Simulation summary

When monoclinic Sr2LuCrO6 (C2/m) is calculated with r2SCAN+U, the nearest-neighbour bond length d(Cr–O) is 1.81 Å, the nearest-neighbour bond length d(Lu–O) is 2.16 Å and the nearest-neighbour bond length d(Sr–O) is 2.56 Å.